Computed values

crystal  space group  system  method  remark  result
Ba2SrF6  No. 71  mobile holes (h⁺)  HSE06 with spin–orbit coupling  The holes are so heavy that they may hop rather than move in bands, which the calculation assumes  S at carrier concentration 1e+18 cm⁻³ and T = 900 K 914 μV/K; S at carrier concentration 1e+19 cm⁻³ and T = 900 K 716 μV/K; S at carrier concentration 1e+20 cm⁻³ and T = 900 K 518 μV/K; S at carrier concentration 1e+21 cm⁻³ and T = 900 K 320 μV/K
Ca4Ga3Si  No. 25  -  r2SCAN  -  reflection dip wavelength λ_dip 440 nm; reflectivity at the dip wavelength 39 %
HfAs8O18  C2/c  N on O's site, site 8f at 0.05 0.46 0.15  r2SCAN with HSE06 band edges  -  no. of unpaired electrons for defect charge +1 0.00; no. of unpaired electrons for defect charge 0 1; no. of unpaired electrons for defect charge -1 0.00
La5MgIn4  No. 123  -  r2SCAN  -  average Bader volume of La 27.5 Å3; average Bader volume of Mg 29.1 Å3; average Bader volume of In 36.4 Å3